First-principles data

When a tungsten-on-zinc antisite in Zn₂WO₄ (C2/c, monoclinic) is calculated with r2SCAN with HSE06 band edges, the unpaired-spin count for q = +3 is 1, the unpaired-spin count for q = +2 is 2, the unpaired-spin count for q = +1 is 1, the unpaired-spin count for q = 0 is 0.00 and the unpaired-spin count for q = -3 is 1.

We ran r2SCAN with HSE06 band edges on a vacancy on the oxygen sublattice in Ba₂Ca(BO₃)₂ (C2/m, monoclinic) (Wyckoff 8j, x = 0.02, y = 0.28, z = 0.27) and found that its unpaired-spin count for q = +2 is 0.00, its unpaired-spin count for q = +1 is 1, its unpaired-spin count for q = 0 is 0.00 and its unpaired-spin count for q = -1 is 1.

We ran r2SCAN with HSE06 band edges on a calcium-on-germanium antisite in CaGeO₃ perovskite (Pnma, orthorhombic) (remark: further charges may be stable) and found that its unpaired-spin count for q = -1 is 1 and its unpaired-spin count for q = -2 is 0.00.

When substitutional nickel on the molybdenum site in ε-MoO₃ is calculated with r2SCAN+rVV10 with HSE06 band edges, the unpaired-spin count for q = +1 is 1, the unpaired-spin count for q = 0 is 2, the unpaired-spin count for q = -1 is 1, the unpaired-spin count for q = -2 is 4 and the unpaired-spin count for q = -3 is 3.